According to DFT-r2SCAN, Zn4AgCa2Ge3 (#115) has a mean atomic volume of 19.0 Å^3/atom.